{"compound": "zinc-blende Si0.5Ge0.5", "method": "PBEsol", "mean Grüneisen parameter at 300 K": 0.615, "heat capacity at constant pressure at 300 K [J/(mol K)]": 21.59, "entropy at 298.15 K [J/(mol K)]": 25.55}